Calculated properties

Compound  Symmetry  System  Theory  Remark  Result
ScGa2AlN4  I-4  -  PBEsol  without LO-TO splitting  highest zone-center phonon 661 cm-1
Al$_{3}$Hf$_{3}$C$_{5}$  P6$_{3}$/mmc  -  r2SCAN  -  formation energy -0.7 eV/atom
MgSrAs$_{2}$O$_{7}$  P2$_{1}$/c  -  HSE06  -  theoretical band gap 5.7 eV
RuGe  Pm$\bar{3}$m  -  r2SCAN  -  wavelength (dip in reflectance) 670 nm; reflectance (dip in reflectance) 44 %
MnZn$_{4}$Te$_{5}$  Cm  -  r2SCAN+rVV10 and PBEsol+U  -  largest longitudinal e 0.05 C/m²; largest longitudinal d 0.8 pC/N; largest shear d 1.8 pC/N; size of hydrostatic d 0.1 pC/N; largest longitudinal g 8.5 mV m/N; largest thickness coupling k2 0.0 %
ZnGaInO$_{4}$  P2/m  N–vacancy complex (NO–VZn), ordered alloy structure  r2SCAN  the host may rearrange around N_O–v_Zn(0); N_O–v_Zn can rearrange into a lower defect  metastable transition level above valence band (0/-1) 1.58 eV
NaYSn2Cl8  P2/m  -  r2SCAN+rVV10 shifted to the HSE06 gap  -  refractive index at long wavelengths 1.93; electronic permittivity 3.74; refractive index at 589 nm 2.00; birefringence at long wavelengths 0.016; birefringence at 589 nm 0.025; Abbe number 18
ScAuSrS$_{3}$  P2$_{1}$/m  for T = 600 K  r2SCAN  metallic, and in good metals electrons carry most of the heat; the lattice part leaves out scattering by electrons, so may be too high  lattice thermal conductivity 1.1 W/(m K); isotopically pure lattice thermal conductivity 1.1 W/(m K); lattice thermal conductivity in 100 nm grains 0.98 W/(m K); lattice thermal diffusivity 0.57 mm²/s; isochoric heat capacity 1.85 MJ/(m³ K); heat capacity weighted anharmonic linewidth percent of frequency 5.7
C$_{14}$H$_{16}$N$_{2}$S$_{2}$  P2$_{1}$/c  -  HSE06  -  theoretical least direct gap 4.42 eV; theoretical band gap with spin-orbit coupling 4.37 eV
HfBa$_{2}$Se$_{2}$S$_{2}$  I4/mmm  H interstitial defect (H$_\text{i}$)  HSE06  -  transition level above valence band (+1/0) 1.41 eV; transition level below conduction band (+1/0) 0.00 eV
Pt7Cu5  Pmm2  -  r2SCAN+rVV10  -  volume 14 Å³/atom
K4ZnAs2  R-3m  point defect K_i, at the defect's most favorable μ limit  r2SCAN+rVV10 with HSE06 band edges  -  formation energy with Fermi level in mid gap -0.53 eV